First-principles data

With r2SCAN+rVV10, we obtain for LaGa2(0001) covered by SrPd5(10-10) a separation work of 3.71 J/m2, a minimum interfacial distance of 2.53 Å and a contact potential difference of 1.86 eV.
With r2SCAN+rVV10, we obtain for V2Te2O7F2 (2L) an interfacial work of separation of 0.789 J/m2, an interfacial shear stiffness of 78.8 GPa/nm and an interlayer gap between outermost atomic planes of 0.312 Å.
Calculations on SiC(110) [F-43m] covered by LaOF(001) with r2SCAN+rVV10 yield a separation work of 1.96 J/m2, a minimum interfacial distance of 1.72 Å and an interface dipole potential step ΔV of -2.41 eV.
With r2SCAN+rVV10, we obtain for I41/amd TaBO4(110) on P-31m BaSb2O6(11-20) a separation work of 1.58 J/m2, a minimum interfacial distance of 1.88 Å and an interface dipole potential step ΔV of 1.02 eV.
With r2SCAN+rVV10, we obtain for ε-GaSe(0001) covered by BaCu4S3(010) a separation work of 0.387 J/m2, a minimum interfacial distance of 3.42 Å and an interface dipole potential step ΔV of -1.71 eV.
With r2SCAN+rVV10, we obtain for CdZnTe2(001) [zincblende (100)] covered by HgCdTe2(001) [zincblende (100)], coincidence cell 2 a separation work of 0.715 J/m2, a minimum interfacial distance of 2.63 Å and an interface dipole potential step ΔV of -0.0784 eV.
With r2SCAN+rVV10, we obtain for CuGaSe2(103) covered by AgGaS2(103), coincidence cell 2 a separation work of 1.60 J/m2, a minimum distance across the interface of 2.27 Å and an interfacial dipole shift of 0.63 eV.
With r2SCAN+rVV10, we obtain for P(010) covered by MgAl2O4(110) a separation work of 0.41 J/m2, a minimum interfacial distance of 2.66 Å and an interface dipole potential step ΔV of 0.57 eV.
Calculations on the Ir(001)/rock salt-structured BaO(001) interface with r2SCAN+rVV10 (remark: this method failed a lab check: a work of adhesion's change between two substrates) yield an ideal work of separation (W_sep) of 1.38 J/m2, a W_adh (upper limit 2 × metal surface energy) of 1.38 J/m2 and a Young–Dupré contact angle of 128 °.
With r2SCAN+rVV10, we obtain for CdCN2(01-12) covered by ZnPdF6(01-12) a separation work of 0.66 J/m2, a minimum interfacial distance of 2.26 Å and an interface dipole potential step ΔV of 2.34 eV.
Calculations on NiSi(001) covered by Ta2C(0001), coincidence cell 3 with r2SCAN+rVV10 yield a separation work of 4.41 J/m2, a minimum interfacial distance of 2.48 Å and a contact potential difference of 0.458 eV.
With r2SCAN+rVV10, we obtain for TaN(10-10) [P-6m2] covered by LuPd(110) a separation work of 2.56 J/m2, a minimum interfacial distance of 2.18 Å and a contact potential difference of -1.96 eV.
With r2SCAN+rVV10, we obtain for ZrGe2(021) covered by ThNi2(10-10) a separation work of 3.89 J/m2, a minimum interfacial distance of 2.28 Å and a contact potential difference of -0.17 eV.
Calculations on hexagonal BN(0001) covered by CsH(100) with r2SCAN+rVV10 yield a separation work of 0.235 J/m2, a minimum interfacial distance of 3.50 Å and an interface dipole potential step ΔV of 0.122 eV.
Calculations on Gd3BiO3(100) covered by GaP(100) with r2SCAN+rVV10 yield a separation work of 1.11 J/m2, a minimum interfacial distance of 1.89 Å and an interface dipole potential step ΔV of 1.08 eV.
Calculations on AlP(110) covered by trigonal GeO2(10-10) with r2SCAN+rVV10 yield a separation work of 2.02 J/m2, a minimum interfacial distance of 1.68 Å and an interface dipole potential step ΔV of 0.474 eV.